[LDA] S3Se5W4 in No. 156: unit-cell volume = 223.1 Å³, number of formula units Z = 1
[r2SCAN] Cu2S3Si in No. 44: unit-cell volume (12 atoms) = 209.3 Å³
[r2SCAN] AsPdSc in No. 216: unit-cell volume = 226.6 Å³, number of atoms in the cell = 12
[r2SCAN] Al2CuLa2NdO9 in No. 165: unit-cell volume (Z = 2) = 332.1 Å³
[PBEsol] Ti4Si3Ge in Fmmm: unit-cell volume = 463.4 Å³, number of atoms in the cell = 32
[PBE] GaLaO3 in No. 140: unit-cell volume = 244.9 Å³, number of atoms in the cell = 20, volume per atom = 12.25 Å³
[PBEsol] Eu4OSb2 in No. 139: unit-cell volume = 376.0 Å³, number of formula units Z = 2
[PBE] Ga5AlSb3P3 in Cm: unit-cell volume (24 atoms) = 600.7 Å³
[CHGNet 0.3.0 (machine-learned potential)] NbO2 in No. 12: unit-cell volume = 335.5 Å³, number of formula units Z = 8, volume per atom = 13.98 Å³
[r2SCAN] Hf3O8Si in No. 71: unit-cell volume = 268.6 Å³, number of formula units Z = 2
[r2SCAN] HfScTe3 in No. 148: unit-cell volume (hexagonal axes) = 881.1 Å³, number of atoms in the cell = 30, volume per atom = 29.37 Å³
[MACE-MPA-0+D3(BJ) (machine-learned potential)] Au2ClI in No. 99: unit-cell volume = 100.6 Å³, number of formula units Z = 1, volume per atom = 25.16 Å³
[r2SCAN+rVV10] SnGeSiS6 in P6322: unit-cell volume = 404.3 Å³, number of formula units Z = 2
[LDA] rock salt NY: unit-cell volume (8 atoms) = 112.0 Å³
[r2SCAN+rVV10] C6H12N2O8S2 in No. 2: unit-cell volume = 562.2 Å³, number of formula units Z = 2, volume per atom = 9.370 Å³
[r2SCAN] HfTa2W8 in No. 12: unit-cell volume (22 atoms) = 364.7 Å³